Compound & Symmetry & Theory & Fraction of the positive contribution to thermal expansion canceled by modes with negative Grüneisen parameters at room temperature (HSE06) [%] \\
\hline
tetragonal RbGaTe$_{2}$ & I-42d, No. 122 & first-order quasi-harmonic phonons in HSE06+D3 (with r2SCAN's k-mesh correction) & 0.00 \\